Calculated properties

r2SCAN predicts that Ru7Cu3O20 (Cmmm) has a total magnetic moment per formula unit of 0.37 μB.

r²SCAN+U predicts that HgCu2K3F9 (C2) has a magnetic moment of 0.00 μB per formula unit.

vdW-DF-cx gives InK2Br3 (Cmcm) a total spin moment of 0.00 μB per formula unit.

r2SCAN gives Hf4TiC5 (I4/m) a total magnetic moment per formula unit of 0.00 μB.

r2SCAN predicts that Be8Zr9Si4Te3 (P-62m) has a total magnetic moment per formula unit of 0.00 μB.

r²SCAN+U gives Cu2TiF8 (C2/m) a total spin moment per formula unit of 0.00 μB.

PBE predicts that RhTe (P63/mmc) has a total spin moment of 0.00 μB/formula unit.

r2SCAN gives BaMnS2O8 (P321) a total spin moment per formula unit of 0.00 μB.

r2SCAN gives MgIrCuBe (F-43m) a total magnetic moment of 0.00 μB per formula unit.

r2SCAN predicts that ScCaCF (P63mc) has a magnetic moment per formula unit of 0.00 μB.

r2SCAN predicts that Mg3Zn7 (P63/mmc) has a magnetic moment per formula unit of 0.00 μB.

r²SCAN+rVV10 gives Sc3TlS5 (Pnma) a total magnetic moment of 0.00 μB per formula unit.

MS2 gives GaMnInCl6 (P312) (remark: another spin order may be lower) a total magnetic moment of 5.00 μB/formula unit.

r2SCAN predicts that LiLuO2 (Pnma) has a magnetic moment of 0.00 μB per formula unit.

r2SCAN predicts that Zr12Hg4N11 (P-3m1) has a magnetic moment per formula unit of 0.00 μB.

r2SCAN gives CoPd3K4F12 (P-1) (remark: another spin order may be lower) a total magnetic moment per formula unit of 0.90 μB.